With DFT-HSE06, we obtain for Ba2F2Se2Zn (P-4m2) an ion-clamped dielectric constant of 4.44, a n of 2.11, an optical anisotropy Δn of 0.222, a normal-incidence reflectance below the band gap of 0.127 and an electronic dipole polarizability of 20.9 Å³ per formula unit.
Calculations on half-Heusler IrNbSn (+1.6% biaxial strain in the (001) plane, other dimensions held) with TASK yield a theoretical Eg^dir of 1.487 eV.
With DFT-r2SCAN, we obtain for Co2NbSi2 (I4/mmm) (+1.6% biaxial strain in the (100) plane) a lowest optical phonon frequency at Γ (imaginary shown as negative) of 142.0 cm⁻¹.
With r²SCAN+U+rVV10, we obtain for VO(H2PO2)2·H2O (C2/c) a formation energy per atom of -1.38 eV/atom.
With r²SCAN+rVV10 and r²SCAN, we obtain for C4H4Li2O6 (Cc) (remark: signs depend on the cell's orientation) a piezoelectric coefficient e31 of -0.02 C m⁻², a piezoelectric coefficient e32 of 0.03 C m⁻², a piezoelectric coefficient e33 of 0.02 C m⁻² and a piezoelectric coefficient e35 of -0.14 C m⁻².
With DFT-r2SCAN, we obtain for Rh4Zn2SnSi (P4/mmm) (remark: metallic, and in good metals electrons carry most of the heat) a Pugh's ratio B/G of 2.56, a longitudinal wave speed cL of 5.53 km/s, a S-wave velocity VS of 2.81 km/s, an average speed of sound of 3.15 km/s, a θD of 390 K and a minimum lattice thermal conductivity of 1.1 W/(m K).
Calculations on a VH2 (111) (Fm-3m)/Si (111) (Fd-3m) Schottky contact with r²SCAN+rVV10 with HSE06 band edges (remark: this method failed a lab check: a barrier's change between two metals on one substrate) yield an n-SBH of 0.829 eV and a p-SBH of 0.286 eV.
With DFT-HSE06, we obtain for a vacancy of O next to interstitial H in cubic Sc2O3 (Ia-3) a defect magnetic moment μ in the q = +3 state of 0 Bohr magnetons and a defect magnetic moment μ in the q = -1 state of 0 Bohr magnetons.
Calculations on melt-quenched amorphous Si9As44Sb17Se30 with r²SCAN+rVV10 (remark: a learned potential made the glass) yield a specific heat capacity in the harmonic approximation at 500 K of 0.305 kJ/(kg K) and a specific heat capacity in the harmonic approximation at 600 K of 0.307 kJ/(kg K).
With DFT-r2SCAN, we obtain for Hf3O8Ti (R-3m) (at 8 GPa) an effective mass of electrons of 2.59 m0.
Calculations on a Mg-on-In substitution in BaIn2O4 (P2_1/m) (site 2e at 0.84 0.25 0.89, in the growth that favours it most) with r²SCAN with HSE06 band edges yield an energy of formation for net charge +1 with the electron chemical potential at the VBM of 1.40 eV and an energy of formation for net charge -1 with the electron chemical potential at the VBM of 2.39 eV.
With r²SCAN with HSE06's shift, we obtain for melt-quenched amorphous 74Al2O3·26P2O5 (remark: a learned potential made the glass) a theoretical optical band gap Eg from the Tauc plot of 6.325 eV and a refractive index at 633 nm of 1.606.